DFT results

r²SCAN+rVV10 run on Sc3AsTe3 [P21/m] (remark: without LO-TO splitting) finished: top optical phonon = 274 cm-1
r2SCAN run on Li₃NbO₄ [I4/mmm, No. 139] (remark: has imaginary modes; without LO-TO splitting) finished: top optical phonon = 697 cm-1